Calculated properties

r²SCAN+U gives LaMo(PO4)2 (space group P-3m1) a log moment slope with log volume of 0.08 and a hydrostatic bulk modulus of 123 GPa.
r2SCAN gives ScGa (space group Cmcm) a log moment slope with log volume of 0.36 and a hydrostatic bulk modulus of 82.4 GPa.
r2SCAN gives MgMnB₄ (space group Cmmm) a log moment slope with log volume of 1.82 and a hydrostatic bulk modulus of 190 GPa.
r2SCAN predicts that Nb₅VRh₂ (space group P-4m2) has a log moment slope with log volume of 7.88 and a hydrostatic bulk modulus of 209 GPa.
r2SCAN gives Mn5SiC (space group Cmcm) a log moment slope with log volume of 1.45 and a hydrostatic bulk modulus of 132 GPa.
r²SCAN+rVV10 gives La₆SnP₄ (space group Cmcm) a log moment slope with log volume of 0.84 and a hydrostatic bulk modulus of 64.5 GPa.
r2SCAN gives La2CoAl4Ge2 (space group I4/mmm) a log moment slope with log volume of -0.61 and a hydrostatic bulk modulus of 83.1 GPa.
r2SCAN gives Mn2Co2NiIrAl2 (space group P-4m2) a log moment slope with log volume of 0.51 and a hydrostatic bulk modulus of 191 GPa.
r2SCAN gives Ag₆MgF₁₂ (space group R-3) a log moment slope with log volume of 0.07 and a hydrostatic bulk modulus of 66.5 GPa.
r2SCAN gives Co₇Ga (space group Fm-3m) a log moment slope with log volume of 0.47 and a hydrostatic bulk modulus of 197 GPa.
r²SCAN+U predicts that Sr₂HfMoO₆ (space group P2₁/c) has a log moment slope with log volume of 0.21 and a hydrostatic bulk modulus of 171 GPa.
r2SCAN gives Ti3AuN (space group Pm-3m) a log moment slope with log volume of 0.68 and a hydrostatic bulk modulus of 194 GPa.
r2SCAN gives MnAu8Al2 (space group P-1) a log moment slope with log volume of 0.18 and a hydrostatic bulk modulus of 122 GPa.
r²SCAN+rVV10 gives Ba3BiTe (space group P21/m) a log moment slope with log volume of 0.11 and a hydrostatic bulk modulus of 21.6 GPa.
r2SCAN predicts that TiV2Cr (space group Immm) has a log moment slope with log volume of 5.96 and a hydrostatic bulk modulus of 96.6 GPa.
r2SCAN gives HfCoRhGa (space group F-43m) a log moment slope with log volume of 1.24 and a hydrostatic bulk modulus of 184 GPa.
r2SCAN gives Tb₂Ni₃B₆ (space group Cmmm) (remark: 4f moments left out) a log moment slope with log volume of 4.02 and a hydrostatic bulk modulus of 196 GPa.
r²SCAN+rVV10 gives CsEuS2 (space group P63/mmc) a log moment slope with log volume of 0.13 and a hydrostatic bulk modulus of 39.5 GPa.
r2SCAN gives Sc₅P₃ (space group P6₃/mcm) a log moment slope with log volume of 1.28 and a hydrostatic bulk modulus of 104 GPa.
r2SCAN predicts that Er-124 (Ba₂ErCu₄O₈) (remark: 4f moments left out) has a log moment slope with log volume of 0.23 and a hydrostatic bulk modulus of 111 GPa.
r²SCAN+rVV10 predicts that AgMnIn₂Se₄ (space group Fmm2) has a log moment slope with log volume of 0.01 and a hydrostatic bulk modulus of 34.4 GPa.
r2SCAN predicts that IrWO₆ (space group P2₁/c) has a log moment slope with log volume of -1.27 and a hydrostatic bulk modulus of 38.8 GPa.
r2SCAN predicts that Ta2CrMn (space group Fm-3m) has a log moment slope with log volume of 4.58 and a hydrostatic bulk modulus of 228 GPa.
r2SCAN predicts that Hf3Co2Cu (space group P4/mmm) has a log moment slope with log volume of 1.71 and a hydrostatic bulk modulus of 144 GPa.
r2SCAN predicts that ScNi2Pt (space group P4/mmm) has a log moment slope with log volume of 1.28 and a hydrostatic bulk modulus of 179 GPa.
r2SCAN predicts that Ni₁₂Al₃Si (space group P4/mmm) has a log moment slope with log volume of 1.18 and a hydrostatic bulk modulus of 210 GPa.
r²SCAN+rVV10 predicts that YbPdBi (space group F-43m) has a log moment slope with log volume of -0.81 and a hydrostatic bulk modulus of 77.4 GPa.
r2SCAN predicts that CaMnRuP₂ (space group I-4m2) has a log moment slope with log volume of 0.75 and a hydrostatic bulk modulus of 102 GPa.
r2SCAN predicts that La₄NiPt (space group P2₁/m) has a log moment slope with log volume of 5.76 and a hydrostatic bulk modulus of 36.4 GPa.
r2SCAN predicts that NbNi₄Ru (space group F-43m) has a log moment slope with log volume of 3.39 and a hydrostatic bulk modulus of 242 GPa.
r2SCAN predicts that Ti₅Co₇ (space group P-3m1) has a log moment slope with log volume of 2.53 and a hydrostatic bulk modulus of 162 GPa.
r2SCAN gives Y3FeCo8 (space group R-3m) a log moment slope with log volume of 0.87 and a hydrostatic bulk modulus of 123 GPa.